Calculated properties

* NaSr$_3$Pd (I4mm, no. 107): PET-MAD-S 1.6 (machine-learned potential) conventional cell volume (Z = 2) 429.2 Å³, volume per atom 42.92 Å³
* B2 YAu (Pm-3m, no. 221): revPBE+D3 volume of the unit cell (Z = 1) 44.48 Å³